{"formula": "SrCaNi", "sg": "#11", "xc": "r2SCAN+rVV10", "d(log moment)/d(log volume)": 3.72, "modulus of hydrostatic compression [GPa]": 20.7}
{"formula": "cobalt distannide", "sg": "#140", "xc": "DFT-r2SCAN", "compression modulus [GPa]": 105}
{"formula": "TiFe4Si3", "sg": "#123", "case": "valence-band holes", "xc": "HSE06 + spin-orbit coupling", "Seebeck coefficient at 600 K and a carrier concentration of 1e+18 cm⁻³ [μV/K]": 605, "Seebeck coefficient at 600 K and a carrier concentration of 1e+19 cm⁻³ [μV/K]": 408, "Seebeck coefficient at 600 K and a carrier concentration of 1e+20 cm⁻³ [μV/K]": 221, "Seebeck coefficient at 600 K and a carrier concentration of 1e+21 cm⁻³ [μV/K]": 75}
{"formula": "ZnPt(CN)6", "sg": "#225", "xc": "DFT-r2SCAN", "B/G": 4.56, "longitudinal wave speed c_L [km/s]": 5.66, "speed of sound (transverse waves) [km/s]": 2.33, "average speed of sound [km/s]": 2.64, "T_D [K]": 284, "minimum lattice thermal conductivity [W m-1 K-1]": 0.75}
{"formula": "Fe(BC4N4)2·2H2O", "sg": "#122", "xc": "r2SCAN+rVV10", "electric field gradient V_zz at Fe [×10²¹ V/m²]": 15.5, "asymmetry parameter η of the Fe EFG tensor": 0.00, "electric field gradient V_zz at B [×10²¹ V/m²]": 0.114, "asymmetry parameter η of the B EFG tensor": 0.66, "magnitude of the B quadrupole coupling constant [MHz]": 0.112, "max. NQR freq. (B) [MHz]": 0.060}
{"formula": "AgHg2AlTe4", "sg": "I-42m", "xc": "r2SCAN+rVV10", "elastic stiffness constant C11 [GPa]": 59.3, "elastic stiffness constant C12 [GPa]": 39.7, "elastic stiffness constant C13 [GPa]": 40.5, "elastic stiffness constant C33 [GPa]": 55.7, "elastic stiffness constant C44 [GPa]": 21.1, "elastic stiffness constant C66 [GPa]": 20.9}
{"formula": "Ba5PdAg2O", "sg": "Cmc21", "xc": "DFT-r2SCAN", "first-neighbor distance r(Ba–O) [Å]": 2.40, "first-neighbor distance r(Ba–Pd) [Å]": 3.10, "first-neighbor distance r(Ba–Ag) [Å]": 3.44}
{"formula": "La4RuAu3", "sg": "#6", "xc": "DFT-r2SCAN", "CIE 1976 lightness": 77, "color coordinate a*": 1, "CIELAB b*": 4, "CIE 1976 a,b chroma": 4}
{"formula": "AgMg (110) coating on Zr-terminated CaZrO3 (010)", "xc": "r2SCAN+rVV10 with HSE06 band edges", "Schottky barrier to the conduction band [eV]": 1.63}
{"formula": "ordered Mg0.75Cd0.25Se", "sg": "#215", "case": "electron transport", "xc": "r2SCAN + spin-orbit coupling", "maximum PF/τ at 300 K [×10¹⁰ W/(m K² s)]": 1.8, "maximum PF/τ at 600 K [×10¹⁰ W/(m K² s)]": 4.9, "maximum PF/τ at 900 K [×10¹⁰ W/(m K² s)]": 8.8}
{"formula": "Th2SnO2", "sg": "#139", "xc": "DFT-r2SCAN", "magnetization M [μB per atom]": 0.00}
{"formula": "CaYMgAg", "sg": "#99", "xc": "DFT-r2SCAN", "electron occupation of the 4d subshell per yttrium atom": 2.4, "occupied Y 4d band center relative to the Fermi level [eV]": -1.40, "electron occupation of the 4d subshell per silver atom": 9.8, "occupied Ag 4d band center relative to the Fermi level [eV]": -5.11}
{"formula": "Cs2CdTiS4", "sg": "#70", "xc": "r2SCAN+rVV10", "density of states effective mass for electrons [m₀]": 3.6, "electron effective density of states (Nc) at 300 K [per cm³]": 1.7e+20, "energy separation between the two lowest conduction bands [eV]": 0.00, "hole mass [m₀]": 1.7, "effective hole mass for density of states calculations [m₀]": 3.2, "effective valence band density of states (300 K) [per cm³]": 1.4e+20}
{"formula": "Ba2CuO3(001)", "sg": "#71", "case": "BaO-terminated, with CuO beneath", "xc": "DFT-r2SCAN", "surface energy σ [J m-2]": 0.46}
{"formula": "Ag4TeO5", "sg": "#15", "xc": "DFT-r2SCAN", "G-modulus [GPa]": 12.7, "modulus of elasticity in tension [GPa]": 35.8, "ν": 0.41, "density ρ [g/cc]": 7.75, "modulus of hydrostatic compression [GPa]": 64.9, "elastic anisotropy index Aᵁ": 1.1}
{"formula": "Ga2S3", "sg": "Imm2", "case": "F on S's site, site 2a at 0 0 0.24, in the growth that favours it most", "xc": "r2SCAN with HSE06 band edges", "E_form at the VBM (q = +1) [eV]": -0.43, "E_form at the VBM (q = 0) [eV]": 1.15, "E_form at the VBM (q = -1) [eV]": 2.73, "E_form at the VBM (q = -2) [eV]": 5.35, "E_form at the VBM (q = -3) [eV]": 7.75}
{"formula": "La6Sb5S", "sg": "#12", "xc": "r2SCAN+rVV10", "ρ × λ (worst axis) [×10⁻¹⁶ Ω m²]": 48.4}
{"formula": "CdCoOS", "case": "(100)-oriented film, ≈11-Å-thick layer with the outermost Cd substituted by Zn, indices in the ordered crystal's lattice basis", "xc": "DFT-HSE06", "remark": "doubtful: the cells may differ in a second way, such as a distortion that only some of them made, so their differences needn't come from the stated change", "magnetization M [μB per atom]": 0.42}
{"formula": "CaIn2Bi2", "sg": "#194", "xc": "r2SCAN+rVV10", "heat of formation [eV/atom]": -0.42}
{"formula": "Co(H2PO2)Cl·H2O", "sg": "#61", "xc": "DFT-r2SCAN", "energy barrier for interlayer sliding [meV/Å²]": 7.01, "energy barrier for interlayer sliding at the more resistant gap if two exist [meV/Å²]": 7.01}
{"formula": "calcium fluoride hydride", "sg": "#216", "xc": "r2SCAN shifted to the HSE06 gap", "photon energy hν at the 10 per micron onset of direct absorption [eV]": 6.62, "linear absorption coefficient (direct transitions, 589 nm) [per μm]": 0.00, "η_max of an ideal 0.5 μm thick solar cell (direct transitions only) [%]": 0.0}
{"formula": "Rb2Na4Ag2S3O", "sg": "Pm", "xc": "DFT-r2SCAN", "remark": "doubtful", "directional harmonic mean hole mass ⟨1/m_h*⟩⁻¹ [m₀]": 8.041}
{"formula": "CsRbAs2P", "sg": "Fmmm", "xc": "r2SCAN+rVV10", "mean Bader effective charge Q_B of Cs [e]": 0.76, "mean Bader effective charge Q_B of Rb [e]": 0.76, "mean Bader effective charge Q_B of As [e]": -0.44, "mean Bader effective charge Q_B of P [e]": -0.64}
{"formula": "MnFe2Pd3", "sg": "#123", "xc": "DFT-PBEsol", "remark": "not the ground state", "minimum optical phonon frequency ω_min at the Γ point (imaginary modes negative) [cm-1]": 84.57}